DFT results

formula & space group & functional & result \\
\hline
Fe2Ga3 & P-3m1 & r2SCAN & G 60.0 GPa; Young's modulus of elasticity 152 GPa; negative ratio of transverse to axial strain 0.27; density 7.24 g/cm3; incompressibility K 108 GPa; universal anisotropy 0.85 \\
orthorhombic Ti$_3$SnO$_8$ & Immm & r2SCAN+rVV10 & G 110 GPa; Young's modulus of elasticity 284 GPa \\
rhombohedral Ti$_4$Ni$_3$Ga & R$\bar{3}$m & r2SCAN & G 35.5 GPa; Young's modulus of elasticity 98.9 GPa; negative ratio of transverse to axial strain 0.39; density 6.49 g/cm3; incompressibility K 154 GPa; universal anisotropy 0.69 \\
trigonal PO & P$\bar{3}$m1 & r2SCAN+rVV10 & G 19 GPa; Young's modulus of elasticity 44 GPa \\
La2Pt4Si3Sb & P-4m2 & r2SCAN & G 43.5 GPa; Young's modulus of elasticity 118 GPa; negative ratio of transverse to axial strain 0.36; density 10.8 g/cm3; incompressibility K 141 GPa; universal anisotropy 0.51 \\
rhombohedral Ru$_4$Rh$_5$ & R$\bar{3}$m & r2SCAN & G 178 GPa; Young's modulus of elasticity 447 GPa \\
orthorhombic ThRu$_4$As$_{10}$P$_2$ & Imm2 & r2SCAN & G 100 GPa; Young's modulus of elasticity 242 GPa \\
hexagonal Au$_2$Al$_2$Sn & P6$_3$/mmc & r2SCAN & G 36.3 GPa; Young's modulus of elasticity 97.5 GPa; negative ratio of transverse to axial strain 0.34; density 9.46 g/cm3; incompressibility K 104 GPa; universal anisotropy 1.5 \\